Simulation summary

| formula | symmetry | system | method | result | measured |
|---|---|---|---|---|---|
| δ′-LiAl3 | Pm-3m | - | BEEF-vdW | elastic constant C33 139 GPa; elastic constant C44 41.5 GPa; elastic constant C66 41.5 GPa | - |
| tetragonal Sc2TiSiC | P4/mmm | - | HSE06 | elastic constant C33 329.2 GPa; elastic constant C44 90.30 GPa; Poisson's ratio (Hill average) 0.202; longitudinal speed of sound in a polycrystal 8.451 km/s; transverse speed of sound in a polycrystal 5.163 km/s; elastic Debye temperature 674.9 K | - |
| Nb2Ru | P-3m1 | - | HSE06 | elastic constant C33 348.8 GPa; elastic constant C44 133.6 GPa; Poisson's ratio (Hill average) 0.310; longitudinal speed of sound in a polycrystal 6.206 km/s; transverse speed of sound in a polycrystal 3.253 km/s; elastic Debye temperature 428.9 K | - |
| LuTi3N4 | P63/mmc | - | HSE12s | elastic constant C33 555.4 GPa; elastic constant C44 197.7 GPa; Poisson's ratio (Hill average) 0.220; longitudinal speed of sound in a polycrystal 8.393 km/s; transverse speed of sound in a polycrystal 5.030 km/s; elastic Debye temperature 767.2 K | - |
| trigonal HfPd2P2 | P-3m1 | - | PBEsol | elastic constant C33 217.8 GPa; elastic constant C44 71.76 GPa; Drude plasma energy (mean over directions) 5.882 eV; Drude plasma energy (in the basal plane) 5.751 eV; Drude plasma energy (along c) 6.136 eV; resistivity times mean free path, ρλ (mean over directions) 8.768 10⁻¹⁶ Ω m² | - |
| orthorhombic BaMnF4 (barium manganese fluoride) | Cmc21 | - | PBE+U | elastic constant C33 67.7 GPa; elastic constant C44 17.4 GPa; elastic constant C66 18.6 GPa | - |
| orthorhombic gadolinium aluminate | - | - | rev-vdW-DF2 | elastic constant C33 367 GPa; elastic constant C44 136 GPa; elastic constant C66 150 GPa | - |
| hexagonal BaAu | P63/mmc | - | PBEsol | elastic constant C33 18.87 GPa; elastic constant C44 4.02 GPa; highest zone-centre vibration of the computed cell 114.9 cm⁻¹; Poisson's ratio (Hill average) 0.336; longitudinal speed of sound in a polycrystal 2.094 km/s; transverse speed of sound in a polycrystal 1.040 km/s | - |
| monoclinic CaTiSiO5 (calcium titanium silicate) | C2/c | - | vdW-DF-cx | elastic constant C33 241 GPa; elastic constant C44 48.3 GPa; elastic constant C66 63.2 GPa | - |
| D03 triiron aluminide | - | - | vdW-DF3-opt2 | elastic constant C33 230 GPa; elastic constant C44 148 GPa; elastic constant C66 148 GPa | C44 = 131.7 GPa (DO3) |
| rhombohedral Ba2AuN | R-3m | - | r2SCAN | elastic constant C33 77.95 GPa; elastic constant C44 24.14 GPa; Poisson's ratio (Hill average) 0.307; longitudinal speed of sound in a polycrystal 2.995 km/s; transverse speed of sound in a polycrystal 1.579 km/s; elastic Debye temperature 172.7 K | - |
| monoclinic Cu2GeS3 | Cc | - | AM05 | elastic constant C33 143 GPa; elastic constant C44 30.3 GPa; elastic constant C66 42.3 GPa | - |
| tetragonal AlAsO4 (aluminium arsenate) | I-4 | - | r2SCAN | elastic constant C33 51.62 GPa; elastic constant C44 15.14 GPa; Poisson's ratio (Hill average) 0.178; longitudinal speed of sound in a polycrystal 4.088 km/s; transverse speed of sound in a polycrystal 2.559 km/s; elastic Debye temperature 330.5 K | - |
| trigonal ordered PbGe0.5Si4.5 | P3m1 | - | HSE06 | elastic constant C33 168.7 GPa; elastic constant C44 38.84 GPa; Poisson's ratio (Hill average) 0.253; longitudinal speed of sound in a polycrystal 5.508 km/s; transverse speed of sound in a polycrystal 3.166 km/s; elastic Debye temperature 368.1 K | - |
| rhombohedral Ta2W3Nb2 | R-3m | - | HSE06 | elastic constant C33 286.0 GPa; elastic constant C44 75.39 GPa; Poisson's ratio (Hill average) 0.398; longitudinal speed of sound in a polycrystal 4.533 km/s; transverse speed of sound in a polycrystal 1.868 km/s; elastic Debye temperature 245.6 K | - |
| rhombohedral ordered LiHgP0.5Sb0.5 | R3m | - | r2SCAN | elastic constant C33 92.12 GPa; elastic constant C44 24.19 GPa; Poisson's ratio (Hill average) 0.285; longitudinal speed of sound in a polycrystal 3.331 km/s; transverse speed of sound in a polycrystal 1.827 km/s; elastic Debye temperature 216.4 K | - |
| WNi5Al4 | P4/mmm | - | PBEsol | elastic constant C33 231.9 GPa; elastic constant C44 144.8 GPa; Poisson's ratio (Hill average) 0.302; longitudinal speed of sound in a polycrystal 6.179 km/s; transverse speed of sound in a polycrystal 3.291 km/s; elastic Debye temperature 479.2 K | - |
| rhombohedral ordered Sn0.5Si1.5O3 | R3 | lattice parameters set to SnGe3O6 values | r²SCAN+rVV10 | elastic constant C33 18.53 GPa; elastic constant C44 9.88 GPa; Poisson's ratio (Hill average) 0.200 | - |
| tetragonal BaAuZn2Sn | I4mm | - | HSE06 | elastic constant C33 81.02 GPa; elastic constant C44 28.81 GPa; Poisson's ratio (Hill average) 0.292; longitudinal speed of sound in a polycrystal 3.377 km/s; transverse speed of sound in a polycrystal 1.830 km/s; elastic Debye temperature 209.2 K | - |
| Bi12GeO20 | I23 | - | BLYP | elastic constant C33 83.4 GPa; elastic constant C44 14.2 GPa; elastic constant C66 14.2 GPa | C44 = 25.5 GPa (cubic, single crystal) |
| tetragonal SnTe2 (tin ditelluride) | I4/mcm | lattice parameters set to PbTe2 values | LDA | elastic constant C33 44.86 GPa; elastic constant C44 15.30 GPa; Poisson's ratio (Hill average) 0.354 | - |
| InPt2Te3 | P-3m1 | - | PBEsol | elastic constant C33 82.22 GPa; elastic constant C44 46.65 GPa; Drude plasma energy (mean over directions) 5.945 eV; Drude plasma energy (in the basal plane) 6.155 eV; Drude plasma energy (along c) 5.502 eV; resistivity times mean free path, ρλ (mean over directions) 12.73 10⁻¹⁶ Ω m² | - |
| tetragonal La4InTe3 | I4/mmm | - | PBEsol | elastic constant C33 146.2 GPa; elastic constant C44 13.17 GPa; Poisson's ratio (Hill average) 0.294; longitudinal speed of sound in a polycrystal 3.757 km/s; transverse speed of sound in a polycrystal 2.028 km/s; elastic Debye temperature 210.2 K | - |
| hexagonal Zr4PbC2Se | P-6m2 | lattice parameters set to Zr4SnC2Se values | PBEsol | elastic constant C33 275.3 GPa; elastic constant C44 107.9 GPa; Poisson's ratio (Hill average) 0.239; longitudinal speed of sound in a polycrystal 5.806 km/s; transverse speed of sound in a polycrystal 3.398 km/s; elastic Debye temperature 437.9 K | - |